Calculations on Hg1 Mg4 Se1 Te4 (space group Imm2, no. 44) with HSE06 yield a volume of the conventional unit cell of 652.8 Å³ and a number of formula units Z of 2.
With HSE06, we obtain for the Ti-Ir-Sn compound TiIr2Sn (space group I4/mmm, no. 139) a volume of the conventional unit cell (8 atoms) of 124.4 Å³.
Calculations on the Ta-Ir-Co-Ni compound TaIrCoNi (space group Pmmm, no. 47) with PBE yield a volume of the conventional unit cell of 52.95 Å³ and a number of atoms in the cell of 4.
With r²SCAN, we obtain for As2 Cd1 Ce2 O2 Zn1 (space group P-4m2, no. 115) a volume of the conventional unit cell of 155.8 Å³ and a number of formula units Z of 1.
Calculations on TmIn3 (space group Pm-3m) with BEEF-vdW yield a volume of the conventional unit cell of 100.6 Å³, a number of atoms in the cell of 4 and a volume per atom of 25.14 Å³.
With PET-OMAD-S (machine-learned potential), we obtain for Ta5Pt3Si8 (space group Pm) a volume of the conventional unit cell (16 atoms) of 238.9 Å³.
Calculations on Ge1 Li1 Nb1 O5 (space group Pnma, no. 62) with PBE yield a volume of the conventional unit cell (Z = 4) of 404.7 Å³.
With MACE-MPA-0 (machine-learned potential), we obtain for indium gallium yttrium arsenide (InGaY4As6) (space group Cm, no. 8) a volume of the conventional unit cell of 704.1 Å³, a number of atoms in the cell of 24 and a volume per atom of 29.34 Å³.
With PBE, we obtain for cadmium cobalt selenide (Cd3CoSe4) (space group Amm2, no. 38) a volume of the conventional unit cell of 441.4 Å³, a number of formula units Z of 2 and a volume per atom of 27.59 Å³.
Calculations on Hf1 La1 Na1 O6 Zr1 (space group Cm, no. 8) with r²SCAN yield a volume of the conventional unit cell of 266.5 Å³, a number of atoms in the cell of 20 and a volume per atom of 13.33 Å³.
With r2SCAN+rVV10, we obtain for Al2 S1 Te2 (space group Cc, no. 9) a volume of the conventional unit cell (20 atoms) of 578.6 Å³.
Calculations on the Rb-Mg-Cd-Pb compound Rb4MgCdPb2 (space group C2/m, no. 12) with r²SCAN yield a volume of the conventional unit cell of 696.0 Å³ and a number of atoms in the cell of 16.
With HSE06, we obtain for Al1 As1 Mg1 Se1 (space group R3m, no. 160) a volume of the conventional unit cell (hexagonal axes) of 294.4 Å³ and a number of atoms in the cell of 12.
With r2SCAN+U, we obtain for Fe2 O9 Sr3 Te1 (space group P-3m1, no. 164) a volume of the conventional unit cell of 185.5 Å³, a number of formula units Z of 1 and a volume per atom of 12.37 Å³.
Calculations on the Sc-Ru-Rh compound Sc6Ru3Rh2 (space group Immm, no. 71) with HSE06 yield a volume of the conventional unit cell (22 atoms) of 387.6 Å³.
Calculations on lanthanum titanium niobium nitride (LaTi3NbN5) (space group Pmmn, no. 59) with PBEsol yield a volume of the conventional unit cell of 221.4 Å³ and a number of formula units Z of 2.